Computed values

When NaH2Se(SeH) [P21, no. 4] is calculated with rev-vdW-DF2, the unit-cell volume (Z = 2) is 227.3 Å³ and the volume per atom is 18.94 Å³.
We ran PET-OMAD-S+D3(BJ) (machine-learned potential) on CSe2 [P42/mnm] and found that its conventional cell volume is 156.7 Å³ and its number of atoms in the cell is 6.
When YThSb2 [R-3m] is calculated with r²SCAN, the cell volume V (hexagonal axes) is 373.3 Å³, the number of formula units Z is 3 and the volume per atom is 31.11 Å³.
When tetragonal TlSe [I4/mcm] is calculated with vdW-DF-cx, the cell volume is 442.1 Å³ and the number of atoms in the cell is 16.
When Ga3Al2SiSb4 [P1] is calculated with r²SCAN, the conventional cell volume (Z = 1) is 277.4 Å³ and the volume per atom is 27.74 Å³.
When Sr3CaO [Pm-3m, no. 221] is calculated with r2SCAN+rVV10, the unit cell volume (Z = 1) is 166.4 Å³.
We ran GGA-PBEsol on Ga4P2AsSb [P3m1] and found that its cell volume is 181.8 Å³, its number of formula units Z is 1 and its volume per atom is 22.73 Å³.
We ran r²SCAN on Ba2Pd2Au [C2/m] and found that its unit cell volume is 579.0 Å³ and its number of formula units Z is 4.
When zinc-blende indium nitride is calculated with r²SCAN, the cell volume V (8 atoms) is 125.3 Å³ and the volume per atom is 15.66 Å³.
We ran MS2 on NbIrTiAl [F-43m, no. 216] (remark: not the ground state) and found that its unit-cell volume (16 atoms) is 250.7 Å³ and its volume per atom is 15.67 Å³.
When Ca2TaPbO6 [R3, no. 146] is calculated with r²SCAN, the unit cell volume (hexagonal axes) is 423.7 Å³, the number of atoms in the cell is 30 and the volume per atom is 14.12 Å³.
We ran r²SCAN on tavorite iron fluorosulfate [C2/c, no. 15] and found that its unit cell volume (28 atoms) is 331.2 Å³ and its volume per atom is 11.83 Å³.